| Crystal | Space group | Functional | Result |
|---|---|---|---|
| W8Hg | I4/mmm, #139 | DFT-PBEsol | unit cell volume (Z = 2) 290.3 Å³ |
| AuAlSeS | Cm, #8 | DFT-HSE06 | unit cell volume 507.7 Å³; number of formula units Z 6 |
| Nb3Ir5 | Amm2, #38 | DFT-r2SCAN | unit cell volume 245.8 Å³; number of formula units Z 2; volume per atom 15.36 Å³ |
| RbYCdN2 | P222, #16 | DFT-PBEsol | unit cell volume (Z = 2) 241.0 Å³; volume per atom 24.10 Å³ |